r2SCAN meta-GGA run on EuGa₂O₈Si₂ (P3̄), 600 K finished: frequency ω at which the normalized cumulative κL reaches 50% = 52 cm^-1, frequency ω at which the normalized cumulative κL reaches 90% = 204 cm^-1
r2SCAN meta-GGA run on Ba₂CuO₆W (I4/mmm), 600 K finished: frequency ω at which the normalized cumulative κL reaches 50% = 71 cm^-1, frequency ω at which the normalized cumulative κL reaches 90% = 336 cm^-1
r2SCAN+U run on B₂CaMnO₆ (R3̄), 600 K finished: frequency ω at which the normalized cumulative κL reaches 50% = 103 cm^-1, frequency ω at which the normalized cumulative κL reaches 90% = 275 cm^-1
r2SCAN meta-GGA run on Al₂Cs₂O₉P₂ (P1̄), 300 K finished: frequency ω at which the normalized cumulative κL reaches 90% = 520 cm^-1